DFT results

Q: What does PBEsol give for ordered KCd₀.₅Zn₀.₅F₃ (Fm3̄m) (remark: doubtful)?
A: The harmonic mean of the directional hole effective masses is 1.023 mₑ.

Q: What does optB86b-vdW give for La₂O₆PdZn (R3̄)?
A: The harmonic mean of the directional hole effective masses is 2.293 mₑ.

Task: estimate the r2SCAN+D3(BJ) result for a two-dimensional (2D) nanosheet of aluminium trichloride (AlCl₃) (R3̄) (3 layers) (remark: doubtful).
Answer: harmonic mean of the directional hole effective masses 2.017 mₑ

Task: estimate the optB88-vdW result for C₆H₈N₂O₂ (P2₁/c) (+2.4% biaxial strain in the (001) plane, other dimensions held).
Answer: harmonic mean of the directional hole effective masses 3.354 mₑ